DFT results

Compound; Space group; Method; Result
kesterite-type Cu2ZnGeTe4; -; HSE06+D3; unit cell volume (Z = 2) 417.1 Å³
WIr2Co; Ama2, No. 40; DFT (PBEsol); "volume of the unit cell 214.4 Å³; number of atoms in the cell 16"
Ta3Co4Ge4; Immm, No. 71; DFT (r2SCAN); volume of the conventional unit cell (Z = 2) 300.2 Å³
Cu2Zn5Ga12; C2/m, No. 12; DFT (r2SCAN); "unit-cell volume 652.5 Å³; number of formula units Z 2"
BeMn3O4; I-42m; hybrid DFT (HSE06); cell volume (16 atoms) 178.2 Å³
titanium orthosilicate; P6_3mc, No. 186; DFT (r2SCAN); "volume of the conventional unit cell 246.2 Å³; number of formula units Z 2; volume per atom 20.52 Å³"
NaLiNi2F6; R3, No. 146; r2SCAN+U; "unit cell volume (hexagonal axes) 327.9 Å³; number of formula units Z 3"
Nb4Rh5Ga; Pmmm, No. 47; DFT (r2SCAN); "volume of the conventional unit cell 153.3 Å³; number of atoms in the cell 10"
Ta2NbW3; P4/mmm; DFT (PBEsol); "volume of the conventional unit cell 98.95 Å³; number of formula units Z 1; volume per atom 16.49 Å³"
ErTlS2; R-3m; DFT (r2SCAN); "unit cell volume (hexagonal axes) 308.6 Å³; number of formula units Z 3"
Bi2Pd; I4/mmm, No. 139; LAK; cell volume V (Z = 2) 167.9 Å³
Au2AsPO8; C2, No. 5; hybrid DFT (HSE06); "unit-cell volume (Z = 2) 366.5 Å³; volume per atom 15.27 Å³"
Zr4Ni3Rh; Pmm2, No. 25; DFT (r2SCAN); "unit cell volume 135.9 Å³; number of formula units Z 1"
Au2O2(NO3); C2/m, No. 12; r2SCAN+rVV10; "cell volume 496.3 Å³; number of atoms in the cell 32"
Sr2ZrTiO6; Fm-3m, No. 225; DFT-LDA; "cell volume V (40 atoms) 504.1 Å³; volume per atom 12.60 Å³"
Pt5Cu; C2/m; MEAM (force field); cell volume (12 atoms) 175.5 Å³
BaRh; P-3m1, No. 164; DFT (r2SCAN); "volume of the conventional unit cell 230.8 Å³; number of atoms in the cell 6"
SiGeCl4; Pmn2_1, No. 31; r2SCAN+D3(BJ)-ATM; "conventional cell volume 344.6 Å³; number of formula units Z 2"
V3N2; I4/mmm, No. 139; DFT (PBE); unit cell volume (10 atoms) 99.80 Å³
CsK3In6; I4mm; DFT (PBEsol); "volume of the unit cell 721.8 Å³; number of atoms in the cell 20"
Sr2PtO4; Cmmm, No. 65; SevenNet-l3i5 (machine-learned potential); "cell volume 241.7 Å³; number of formula units Z 2; volume per atom 17.26 Å³"
MgIn3; Pm-3m, No. 221; MACE-MPA-0 (machine-learned potential); "unit cell volume 100.5 Å³; number of atoms in the cell 4"
YIn3S6; P2_1/m, No. 11; DFT (r2SCAN); "unit cell volume 435.0 Å³; number of atoms in the cell 20"
rock-salt SnTe; Fm-3m; DFT (PBEsol); "volume of the unit cell 248.5 Å³; number of formula units Z 4"
Cs8TeSe3; Pm-3m, No. 221; DFT (r2SCAN); "volume of the unit cell 630.2 Å³; number of formula units Z 1; volume per atom 52.52 Å³"
PdCo2; C2/c, No. 15; DFT (PBEsol); "cell volume V 143.2 Å³; number of formula units Z 4; volume per atom 11.93 Å³"
Eu3PbO; Pm-3m; DFT (r2SCAN); "unit cell volume 127.4 Å³; number of formula units Z 1"
BaCdSbF; P4/nmm; r2SCAN+rVV10; "unit cell volume 204.0 Å³; number of formula units Z 2; volume per atom 25.50 Å³"
Sc2GeSiO7; Cm, No. 8; SevenNet-0+D3(BJ) (machine-learned potential); "unit cell volume 266.3 Å³; number of atoms in the cell 22"
Th2CeO6; Immm, No. 71; DFT (r2SCAN); volume of the conventional unit cell (18 atoms) 256.4 Å³
NaBeBO3; P63/m; DFT (r2SCAN); "volume of the conventional unit cell 120.8 Å³; number of atoms in the cell 12"
ScVFe2; Fm-3m, No. 225; DFT (r2SCAN); "unit cell volume 230.6 Å³; number of atoms in the cell 16; volume per atom 14.41 Å³"